Computed values

r2SCAN gives a (10-1) slab of SrCaSiO4 (strontium calcium orthosilicate) [P21/m] (outermost layer Ca, subsurface O, from the bulk band edges) a surface ionisation energy of 4.43 eV. r2SCAN predicts that a (310) slab of A-site-ordered perovskite CaCu3Mn4O12 (outermost layer Cu (out of Cu2Mn2), subsurface 3 O, from the bulk band edges) has a surface ionisation energy of 5.43 eV. HSE06 predicts that a (010) slab of Ag2SnSe3 [Fdd2] (19.2 Å film) has a surface ionisation energy of 5.96 eV. rVV10 gives a two-dimensional structure of SrMgBiI [R-3m] (1 layer) a surface ionisation energy of 4.99 eV. r2SCAN gives the (100) surface of PbTiO4 [I41md] a surface ionisation energy of 7.55 eV. PBEsol predicts that a (010) slab of Ca2CdSb2 [Cmc21] (8.6 Å film) has a surface ionisation energy of 3.24 eV. r2SCAN predicts that a sheet of SnCdSe2 (remark: doubtful) has an ionisation energy of 5.19 eV. PBEsol gives a two-dimensional structure of ordered PbS0.5Te0.125Se0.375 (remark: doubtful) an ionisation energy of 4.28 eV. r2SCAN gives a (100) slab of Gd2SiO5 (gadolinium orthosilicate) [P21/c] a surface ionisation energy of 5.57 eV. r2SCAN gives a (22-1) slab of ZrPN3 [C2/c] (outermost layer 2 N, subsurface N, from the bulk band edges) a surface ionisation energy of 6.44 eV. r2SCAN gives the (001) surface of BaSrZrO4 [P-421m] a surface ionisation energy of 3.77 eV. r²SCAN+rVV10 gives the (010) surface of Ba2ZnAs2 [Ibam] (ending in Ba over As, from the bulk band edges) a surface ionisation energy of 2.83 eV. r2SCAN predicts that a (10-12) slab of BaNb4O11 [P6322] (outermost layer O, subsurface O and 2 Nb, from the bulk band edges) has a surface ionisation energy of 6.70 eV. Measurements on Nb2O5 (phase not stated) find a surface ionisation energy of 7.79 eV. HSE06 gives a (010) slab of Nb2O5 (niobia) [P1] (outermost layer O (out of NbO), subsurface Nb (out of NbO2), 2 O (out of NbO2), Nb (out of NbO) and 2 O, from the bulk band edges) a surface ionisation energy of 6.94 eV. HSE06 predicts that the (110) surface of K4Mo2O6S2·3H2O [C2/c] (ending in H over O, from the bulk band edges) has a surface ionisation energy of 6.55 eV. r2SCAN predicts that a (02-21) slab of Cu4SnP10 [R3m] (outermost layer half a layer of P, subsurface Cu3P, from the bulk band edges) has a surface ionisation energy of 5.18 eV. r2SCAN predicts that a (001) slab of ordered Hf0.75Zr0.25O2 [I-42m] (outermost layer 2 O, subsurface 2 Hf, from the bulk band edges) has a surface ionisation energy of 8.34 eV. HSE06 gives a (401) slab of CaSb2O4 [C2/m] (outermost layer Sb (out of CaSb), subsurface O (out of SbO2), O, SbO (out of SbO2), Ca (out of CaSb) and O, from the bulk band edges) a surface ionisation energy of 5.41 eV. r2SCAN predicts that a (001) slab of K2Na2ThO4 [C2/m] (21.3 Å film) has a surface ionisation energy of 2.81 eV. r²SCAN+rVV10 predicts that a (101) slab of POClF2 [Pnma] has a surface ionisation energy of 8.10 eV. r2SCAN gives a (11-1) slab of Ca2Fe7O11 [C2/m] (outermost layer O, subsurface FeO, from the bulk band edges) a surface ionisation energy of 4.96 eV. r2SCAN predicts that the (011) surface of K4P2S6·4H2O [P21/c] (ending in H over O, from the bulk band edges) has a surface ionisation energy of 4.46 eV. HSE06 predicts that a (10-2) slab of In2O(PO4) [P-1] (outermost layer O, subsurface O and O, from the bulk band edges) has a surface ionisation energy of 7.05 eV. r2SCAN gives the (11-20) surface of Sr4SnO6 [R-3c] (ending in 2 Sr over 2 O, from the bulk band edges) a surface ionisation energy of 4.31 eV.